Computed values

1. R-3m Sb(0001) on Pnma Sn2S3(001): r2SCAN+rVV10 with HSE06 band edges (remark: this method failed a lab check: a barrier's change between two metals on one substrate) Schottky barrier to the conduction band 0.30 eV, Schottky barrier to the valence band 0.92 eV
2. Mo3B2(110) [P4/mbm] on HfO2(100) [P4_2/nmc], lattice match 2: r2SCAN+rVV10 with HSE06 band edges (remark: this method failed a lab check: a barrier's change between two metals on one substrate) Schottky barrier to the conduction band 2.22 eV, Schottky barrier to the valence band 4.09 eV
3. HfRu(110) [Pm-3m] on ZrS2(0001) [P-3m1]: r2SCAN+rVV10 with HSE06 band edges (remark: this method failed a lab check: a barrier's change between two metals on one substrate) Schottky barrier to the conduction band 0.20 eV, Schottky barrier to the valence band 1.47 eV
4. 3C-SiC(001)/MgIn interface: r2SCAN with HSE06 band edges (remark: this method failed its lab check) Schottky barrier to the conduction band 0.27 eV, Schottky barrier to the valence band 1.95 eV
5. monolayer antimonene on Zn(0001): r2SCAN+rVV10 with HSE06 band edges (remark: this method failed a lab check: a barrier's change between two contacts, against spectra) Schottky barrier to the conduction band 0.788 eV, Schottky barrier to the valence band 0.681 eV
6. Rh(001) on HfO2(210) (polar orthorhombic hafnia structure): r2SCAN+rVV10 with HSE06 band edges Schottky barrier to the conduction band 2.84 eV
7. GaSb(110)/HfGe2 interface: r2SCAN with HSE06 band edges (remark: this method failed a lab check: a barrier's change between two contacts on one III–V crystal; this method failed a lab check: a barrier's change between two nitrides or other such compounds on Si or Ge) Schottky barrier to the conduction band 0.36 eV, Schottky barrier to the valence band 0.17 eV
8. interstitial F at the C49-TiSi2(131)/Si(111) interface, 1.3×10¹⁴ cm⁻²: r²SCAN (remark: another sort of site lies lower; a lone dopant may differ; an idealized interface; this method failed its lab check) n-type SBH 0.55 eV, valence-band Schottky barrier 0.23 eV
9. InAlAs2(001)/Sc3Si5 interface: r2SCAN with HSE06 band edges (remark: this method failed a lab check: a barrier's change between two contacts on one III–V crystal; this method failed a lab check: a barrier's change between two nitrides or other such compounds on Si or Ge) Schottky barrier to the conduction band 0.41 eV, Schottky barrier to the valence band 0.95 eV
10. AlSb(110)/Zr interface: r2SCAN with HSE06 band edges (remark: this method failed a lab check: a barrier's change between two contacts on one III–V crystal; this method failed a lab check: a barrier's change between two nitrides or other such compounds on Si or Ge) Schottky barrier to the conduction band 0.805 eV, Schottky barrier to the valence band 0.766 eV
11. amorphous Ta0.9La0.1O2.4 on GaSb: r2SCAN with hybrid band edges (remark: a learned potential made the glass; this method failed its lab check) electron barrier from GaSb into Ta0.9La0.1O2.4 1.323 eV, hole barrier from GaSb into Ta0.9La0.1O2.4 3.733 eV
12. amorphous CaZrO3 on Ge: r2SCAN with hybrid band edges (remark: a learned potential made the glass; this method failed its lab check) electron barrier from Ge into CaZrO3 2.58 eV, hole barrier from Ge into CaZrO3 2.653 eV
13. β-YF3-type YF3(001) with an Ag(111) overlayer: r2SCAN+rVV10 with HSE06 band edges Schottky barrier to the conduction band 4.35 eV
14. Sr2Nb5O9(001) [P4/mmm] on ZnSe(110) [F-43m]: r2SCAN+rVV10 with HSE06 band edges (remark: this method failed a lab check: a barrier's change between two metals on one substrate) Schottky barrier to the conduction band -0.41 eV, Schottky barrier to the valence band 2.75 eV
15. Si(110)/NiSi2 interface, with segregated As: r2SCAN with HSE06 band edges (remark: this method failed its lab check) Schottky barrier to the conduction band 0.25 eV, Schottky barrier to the valence band 0.87 eV
16. V3B4(001) [Immm] on InGaAs2(001) [P-4m2] [zincblende (100)]: r2SCAN+rVV10 with HSE06 band edges (remark: this method failed a lab check: a barrier's change between two metals on one substrate) Schottky barrier to the conduction band 0.217 eV, Schottky barrier to the valence band 0.343 eV
17. Ta(110) [Im-3m] on AlSb(110) [F-43m]: r2SCAN+rVV10 with HSE06 band edges (remark: this method failed a lab check: a barrier's change between two metals on one substrate) Schottky barrier to the conduction band 0.80 eV, Schottky barrier to the valence band 0.76 eV
18. MoSe2 monolayer contacted by Rh(100): r2SCAN+rVV10 with HSE06 band edges (remark: this method failed a lab check: a barrier's change between two contacts, against spectra) Schottky barrier to the conduction band 0.896 eV, Schottky barrier to the valence band 0.909 eV
19. SnS2 monolayer contacted by ZrSiTe: r2SCAN+rVV10 with HSE06 band edges (remark: this method failed a lab check: a barrier's change between two contacts, against spectra) Schottky barrier to the conduction band 0.293 eV, Schottky barrier to the valence band 2.17 eV
20. Fm-3m CoSi2(111) on P42/nmc ZrO2(101): r2SCAN+rVV10 with HSE06 band edges (remark: this method failed a lab check: a barrier's change between two metals on one substrate) Schottky barrier to the conduction band 1.40 eV, Schottky barrier to the valence band 4.29 eV
21. I41md NbP(001) on Fm-3m CaO(100): r2SCAN+rVV10 with HSE06 band edges (remark: this method failed a lab check: a barrier's change between two metals on one substrate) Schottky barrier to the conduction band 1.62 eV, Schottky barrier to the valence band 3.69 eV
22. Ge(110)/TaSi2 interface: r2SCAN with HSE06 band edges Schottky barrier to the conduction band 0.68 eV, Schottky barrier to the valence band -0.03 eV
23. Ag(111) [Fm-3m] on TeO3(0001) [R-3c]: r2SCAN+rVV10 with HSE06 band edges (remark: this method failed a lab check: a barrier's change between two metals on one substrate) Schottky barrier to the conduction band -0.103 eV, Schottky barrier to the valence band 3.25 eV
24. a-Nb0.8Y0.2O2.3 on a 4H-SiC substrate: r2SCAN with hybrid band edges (remark: a learned potential made the glass; this method failed a lab check: barrier for electrons) electron barrier from 4H-SiC into Nb0.8Y0.2O2.3 -0.24 eV
25. Ge(001)/Zr3Au interface: r2SCAN with HSE06 band edges (remark: this method failed its lab check) Schottky barrier to the conduction band 0.31 eV, Schottky barrier to the valence band 0.34 eV
26. Si(001)/Ta2Si interface, with segregated Pd: r2SCAN with HSE06 band edges (remark: this method failed its lab check) Schottky barrier to the conduction band 0.57 eV, Schottky barrier to the valence band 0.55 eV
27. SnSe2 monolayer contacted by TaSe2: r2SCAN+rVV10 with HSE06 band edges (remark: this method failed a lab check: a barrier's change between two contacts, against spectra) Schottky barrier to the conduction band 0.508 eV, Schottky barrier to the valence band 0.927 eV
28. Cmcm FeAl6(100) on P21/m HfS3(001): r2SCAN+rVV10 with HSE06 band edges (remark: this method failed a lab check: a barrier's change between two metals on one substrate) Schottky barrier to the conduction band 0.17 eV, Schottky barrier to the valence band 1.77 eV
29. NiAl(110) on BeO(10−10) (wurtzite structure): r2SCAN+rVV10 with HSE06 band edges Schottky barrier to the conduction band 4.94 eV
30. RuB2 on CdSe(0001): r2SCAN with HSE06 band edges (remark: this method failed its lab check) Schottky barrier to the conduction band -0.59 eV, Schottky barrier to the valence band 2.01 eV
31. ThNi2(0001) [P6/mmm] on BeS(111)B [F-43m]: r2SCAN+rVV10 with HSE06 band edges (remark: this method failed a lab check: a barrier's change between two metals on one substrate) Schottky barrier to the conduction band 2.07 eV, Schottky barrier to the valence band 2.01 eV
32. GaN(0001)/HfNi2Si2 interface: r2SCAN with HSE06 band edges (remark: this method failed its lab check) Schottky barrier to the conduction band 0.25 eV, Schottky barrier to the valence band 2.90 eV